Ba2MgAg4Sn3 (P-4m2)
functional: DFT (r2SCAN)
elastic constant (C11): 92.2 GPa
elastic constant (C12): 18.6 GPa
elastic constant (C13): 42.3 GPa
elastic constant (C33): 73.0 GPa
elastic constant (C44): 21.9 GPa
elastic constant (C66): 16.3 GPa

AsCuGeS (R3m)
functional: DFT (r2SCAN)
elastic constant (C11): 136 GPa
elastic constant (C12): 52.5 GPa
elastic constant (C13): 36.9 GPa
elastic constant (C33): 162 GPa
elastic constant (C44): 34.0 GPa
elastic constant (C14): -10.5 GPa

C3H10Mn2N2Se2 (Cmc2_1)
functional: r²SCAN+rVV10 and HSE06
elastic constant (C44): 5.8 GPa
elastic constant (C55): 6.9 GPa
elastic constant (C66): 6.0 GPa

Bi2GeZr6 (P-62m)
functional: DFT (r2SCAN)
elastic constant (C11): 187 GPa
elastic constant (C12): 91.2 GPa
elastic constant (C13): 70.7 GPa
elastic constant (C33): 175 GPa
elastic constant (C44): 62.0 GPa

As2LaSc (R-3m)
functional: DFT (r2SCAN)
elastic constant (C11): 138 GPa
elastic constant (C12): 43.0 GPa
elastic constant (C13): 53.3 GPa
elastic constant (C33): 131 GPa
elastic constant (C44): 59.2 GPa
elastic constant (C14): 15.3 GPa

Cu2La3Ni4 (C2/m)
functional: DFT (r2SCAN)
elastic constant (C11): 121 GPa
elastic constant (C12): 64.4 GPa
elastic constant (C13): 65.5 GPa
elastic constant (C22): 144 GPa
elastic constant (C23): 70.5 GPa
elastic constant (C33): 116 GPa

YB3O6 (Ibam)
functional: DFT (r2SCAN)
elastic constant (C44): 113 GPa
elastic constant (C55): 36.5 GPa
elastic constant (C66): 31.3 GPa

SrNi2Sn (R-3m)
functional: DFT (r2SCAN)
elastic constant (C11): 169 GPa
elastic constant (C12): 78.2 GPa
elastic constant (C13): 21.0 GPa
elastic constant (C33): 94.9 GPa
elastic constant (C44): 16.0 GPa
elastic constant (C14): -2.5 GPa